* hexagonal HfZr2TaN4 (P-6m2, #187), neutral zirconium on the hafnium site, 32-atom simulation cell, with respect to the elemental phases: PET-MAD-S 1.6 (machine-learned potential) formation enthalpy -0.08 eV
* monoclinic ordered ZnGeSb0.5As1.5 (C2, #5): strained cells' stresses (r2SCAN) longitudinal modulus M passed to AMSET 118 GPa
* orthorhombic Pd2PtGe (Fmmm, #69): r²SCAN main component V_zz of the EFG tensor at Ge -6.42 ×10²¹ V/m², EFG asymmetry parameter η at the Ge site 0.21, unsigned quadrupole coupling constant (QCC) of Ge 30.4 MHz, maximum germanium nuclear quadrupole resonance (NQR) frequency 5.06 MHz
* monoclinic Ac2NiRhO6 (P21/c, #14): r2SCAN+U net magnetization 0.00 μB/atom